Within r²SCAN+SOC, MgPTe3 (space group C2/m) (remark: The undoped crystal's own electrons and holes change the coefficient by 10 μV/K or more up to 10¹⁸ per cm³ at 900 K, and the second set's often at heavier doping and lower temperature too. Those values hang on the gap, and on giving electrons and holes the same relaxation time. r2SCAN usually makes a gap too narrow. HSE06 gives these bands a gap of 1.44 eV) is found to have an intrinsic Seebeck coefficient at 600 K with DOS scattering of -563 μV K⁻¹ and an intrinsic Seebeck coefficient at 900 K with DOS scattering of -402 μV K⁻¹.
Within r²SCAN+SOC, AgAuIn$_2$O$_4$ (silver gold indium oxide) (space group P$\bar{6}$m2) (remark: The undoped crystal's own electrons and holes change the coefficient by 10 μV/K or more up to 10²⁰ per cm³ at 300 K, up to 10²¹ at 600 K and up to 10²¹ at 900 K, and the second set's often at heavier doping and lower temperature too. Those values hang on the overlap, and on giving electrons and holes the same relaxation time. r2SCAN can close a real gap. HSE06 gives these bands a gap of 0.59 eV) is found to have an intrinsic Seebeck coefficient at 300 K with DOS scattering of -68 μV K⁻¹, an intrinsic Seebeck coefficient at 600 K with DOS scattering of -63 μV K⁻¹ and an intrinsic Seebeck coefficient at 900 K with DOS scattering of -58 μV K⁻¹.
Sb$_2$SiTe$_4$ (space group R$\bar{3}$m) was studied in HSE06+SOC, where its intrinsic Seebeck coefficient at 300 K with DOS scattering equals 165 μV K⁻¹ and its intrinsic Seebeck coefficient at 600 K with DOS scattering equals 81 μV K⁻¹.
Y$_2$SnSe$_4$ (yttrium tin selenide) (space group C2/m) was studied in r²SCAN+SOC (remark: The undoped crystal's own electrons and holes change the coefficient by 10 μV/K or more up to 10¹⁸ per cm³ at 900 K, and the second set's often at heavier doping and lower temperature too. Those values hang on the gap, and on giving electrons and holes the same relaxation time. r2SCAN usually makes a gap too narrow. HSE06 gives these bands a gap of 1.20 eV), where its intrinsic Seebeck coefficient at 600 K with DOS scattering equals 387 μV K⁻¹ and its intrinsic Seebeck coefficient at 900 K with DOS scattering equals 246 μV K⁻¹.
Within r²SCAN+SOC, MgGaAlTe$_4$ (magnesium gallium aluminum telluride) (space group I$\bar{4}$) is found to have an intrinsic Seebeck coefficient at 900 K with DOS scattering of -765 μV K⁻¹.
D022 Ga$_3$Nb was studied in r²SCAN+SOC (remark: The undoped crystal's own electrons and holes change the coefficient by 10 μV/K or more up to 10²¹ per cm³ at 300 K, up to 10²¹ at 600 K and up to 10²¹ at 900 K, and the second set's often at heavier doping and lower temperature too. Those values, of which some even have their sign reversed, hang on the overlap, and on giving electrons and holes the same relaxation time. HSE06 gives these bands no gap), where its intrinsic Seebeck coefficient at 300 K with DOS scattering equals -21 μV K⁻¹, its intrinsic Seebeck coefficient at 600 K with DOS scattering equals -30 μV K⁻¹ and its intrinsic Seebeck coefficient at 900 K with DOS scattering equals -25 μV K⁻¹.
half-Heusler RhScTe was studied in r²SCAN+SOC (remark: The undoped crystal's own electrons and holes change the coefficient by 10 μV/K or more up to 10¹⁹ per cm³ at 900 K, and the second set's often at heavier doping and lower temperature too. Those values hang on the gap, and on giving electrons and holes the same relaxation time. r2SCAN usually makes a gap too narrow. HSE06 gives these bands a gap of 0.91 eV), where its intrinsic Seebeck coefficient at 600 K with DOS scattering equals 580 μV K⁻¹ and its intrinsic Seebeck coefficient at 900 K with DOS scattering equals 397 μV K⁻¹.
Within HSE06+SOC, SrYAuTe$_3$ (strontium yttrium gold telluride) (space group P2$_1$/m) is found to have an intrinsic Seebeck coefficient at 600 K with DOS scattering of -158 μV K⁻¹ and an intrinsic Seebeck coefficient at 900 K with DOS scattering of -174 μV K⁻¹.
ScHCl (space group R$\bar{3}$m) was studied in HSE06+SOC, where its intrinsic Seebeck coefficient at 300 K with DOS scattering equals 95 μV K⁻¹, its intrinsic Seebeck coefficient at 600 K with DOS scattering equals 94 μV K⁻¹ and its intrinsic Seebeck coefficient at 900 K with DOS scattering equals 83 μV K⁻¹.
Within r²SCAN+SOC, ZnHfN$_2$ (zinc hafnium nitride) (space group I4$_1$/amd) is found to have an intrinsic Seebeck coefficient at 900 K with DOS scattering of -666 μV K⁻¹.
LaAuSb$_2$ (lanthanum gold antimonide) (space group P4/nmm) was studied in r²SCAN+SOC (remark: The undoped crystal's own electrons and holes change the coefficient by 10 μV/K or more up to 10²¹ per cm³ at 300 K, up to 10²¹ at 600 K and up to 10²¹ at 900 K, and the second set's often at heavier doping and lower temperature too. Those values, of which some even have their sign reversed, hang on the overlap, and on giving electrons and holes the same relaxation time. r2SCAN can close a real gap. HSE06 gives these bands no gap), where its intrinsic Seebeck coefficient at 300 K with DOS scattering equals -37 μV K⁻¹, its intrinsic Seebeck coefficient at 600 K with DOS scattering equals -52 μV K⁻¹ and its intrinsic Seebeck coefficient at 900 K with DOS scattering equals -60 μV K⁻¹.
MoNaKO$_2$F$_4$ (space group P4/nmm) was studied in r²SCAN+SOC (remark: The holes are so heavy that they may hop rather than move in bands, which the calculation assumes), where its intrinsic Seebeck coefficient at 900 K with DOS scattering equals 360 μV K⁻¹.